Calculated properties

Calculations on holes in Ba₃MgGe₂ [Ibam, orthorhombic] with r2SCAN + SOC (remark: The undoped crystal's own electrons and holes change the coefficient by 10 μV/K or more up to 10¹⁹ per cm³ at 600 K and up to 10²⁰ at 900 K, and the second set's often at heavier doping and lower temperature too. Those values, of which some even have their sign reversed, hang on the gap, and on giving electrons and holes the same relaxation time. r2SCAN usually makes a gap too narrow. HSE06 gives these bands a gap of 0.46 eV) yield a thermoelectric power (TEP) at 300 K with doping of 1e+18 per cubic centimetre of 527 uV/K, a thermoelectric power (TEP) at 300 K with doping of 1e+19 per cubic centimetre of 350 uV/K, a thermoelectric power (TEP) at 300 K with doping of 1e+20 per cubic centimetre of 206 uV/K and a thermoelectric power (TEP) at 300 K with doping of 1e+21 per cubic centimetre of 65 uV/K.